Within r2SCAN+U+rVV10, Rb2NaTiBr6 (space group C2/m) is found to have a valence-band effective DOS at 300 K of 9.1e+19 cm⁻³, an energy separation to the next valence band of the same spin of 1.00 eV and a separation of the valence-band edges of the two spin channels of 1.01 eV. Within r²SCAN, Ba2PtAmO6 (space group C2/m) is found to have a valence-band effective DOS at 300 K of 1.5e+20 cm⁻³, an energy separation to the next valence band of the same spin of 0.06 eV and a separation of the valence-band edges of the two spin channels of 0.06 eV. Within r2SCAN+rVV10, C26H22Cu3N8O10 (space group P-1) is found to have a valence-band effective DOS at 300 K of 3.3e+20 cm⁻³, an energy separation to the next valence band of the same spin of 0.07 eV and a separation of the valence-band edges of the two spin channels of 0.00 eV. Within r2SCAN+U, KBaMnO4 (space group Pnma) is found to have a valence-band effective DOS at 300 K of 1.1e+20 cm⁻³, an energy separation to the next valence band of the same spin of 0.00 eV and a separation of the valence-band edges of the two spin channels of 1.26 eV. Ba(O2)3 (space group C2/c) was studied in r²SCAN, where its valence-band effective DOS at 300 K equals 3.8e+19 cm⁻³, its energy separation to the next valence band of the same spin equals 0.27 eV and its separation of the valence-band edges of the two spin channels equals 0.74 eV. Within r²SCAN, LiMnNpS4 (space group C2/c) is found to have a valence-band effective DOS at 300 K of 6.6e+19 cm⁻³, an energy separation to the next valence band of the same spin of 0.08 eV and a separation of the valence-band edges of the two spin channels of 0.91 eV. CrSn2F11 (space group Iba2) was studied in r2SCAN+U, where its valence-band effective DOS at 300 K equals 8.7e+20 cm⁻³, its energy separation to the next valence band of the same spin equals 0.00 eV and its separation of the valence-band edges of the two spin channels equals 1.21 eV. Within r2SCAN+rVV10, Tb6RhBr10 (space group P-1) is found to have a valence-band effective DOS at 300 K of 4.7e+19 cm⁻³, an energy separation to the next valence band of the same spin of 0.21 eV and a separation of the valence-band edges of the two spin channels of 0.06 eV. Within r2SCAN+rVV10, RbLaVS4 (space group P-1) is found to have a valence-band effective DOS at 300 K of 2.3e+20 cm⁻³, an energy separation to the next valence band of the same spin of 0.00 eV and a separation of the valence-band edges of the two spin channels of 1.59 eV. Within r²SCAN, TlEuMo2O8 (space group P4/nnc) is found to have a valence-band effective DOS at 300 K of 2.1e+20 cm⁻³, an energy separation to the next valence band of the same spin of 0.00 eV and a separation of the valence-band edges of the two spin channels of 0.11 eV. Cs2Pu2O7 (space group C2/m) was studied in r²SCAN, where its valence-band effective DOS at 300 K equals 8.5e+19 cm⁻³, its energy separation to the next valence band of the same spin equals 0.55 eV and its separation of the valence-band edges of the two spin channels equals 0.68 eV. SrNiIO6 (space group C2) was studied in r²SCAN, where its valence-band effective DOS at 300 K equals 2.8e+20 cm⁻³, its energy separation to the next valence band of the same spin equals 0.92 eV and its separation of the valence-band edges of the two spin channels equals 0.64 eV.